Simulation summary

Formula & Symmetry & System & Theory & Remark & Result \\
\hline
triclinic scandium selenide (ScSe$_{2}$) & P$\bar{1}$ & - & r2SCAN+rVV10 & - & rate of change of the band gap with pressure -119 meV/GPa; calculated dE_g/d ln V 3.58 eV; calculated volume deformation potential of the minimum direct band gap 2.56 eV; bulk modulus of elasticity 30.1 GPa \\
orthorhombic ordered HfGa$_{1.5}$Al$_{1.5}$ & Pmmm & - & r2SCAN & - & per-atom electron population of the occupied Hf(5d) states 3.5; occupied Hf 5d band centre relative to E$_{F}$ -3.11 eV; per-atom electron population of the occupied Ga(4s) states 1.0; occupied Ga 4s band centre relative to E$_{F}$ -7.23 eV; per-atom electron population of the occupied Ga(4p) states 2.1; occupied Ga 4p band centre relative to E$_{F}$ -4.30 eV \\
cubic scandium calcium tantalum oxide (ScCa$_{2}$TaO$_{6}$) & Fm$\bar{3}$m & - & HSE06 & doubtful & direction-averaged hole mass m$_{h}$ (harmonic mean) 1.230 mₑ \\
BiOSe & I4/mmm & - & r2SCAN & - & calculated volume deformation potential of the minimum direct band gap -0.65 eV; bulk modulus of elasticity 76.7 GPa \\
monoclinic NaMn$_{6}$(P$_{3}$O$_{10}$)(P$_{2}$O$_{7}$)$_{2}$ & P2$_{1}$/m & - & r2SCAN+U & - & ΔH$_{f}$ -2.47 eV atom⁻¹ \\
AgNiAlBr6 & R3 & - & r2SCAN & - & volume per atom 26.8 Å3/atom \\
tetragonal ordered TlCd$_{0.5}$Zn$_{0.5}$F$_{3}$ & P4/mmm & at 4 GPa & r2SCAN & - & dilatation ΔV/V -4.643 % \\
trigonal scandium indium gallium nitride (Sc$_{2}$InGa$_{3}$N$_{6}$) & P$\bar{3}$m1 & - & HSE06 & - & calculated VBM–CBM gap 2.65 eV \\